Computed values

Calculations on SnSiP₂ in Cm with DFT-LDA (remark: doubtful: it includes the strain energy of another functional's geometry) yield a mixing energy relative to SiP and SnP in the R3m structure of 30.66 meV per atom.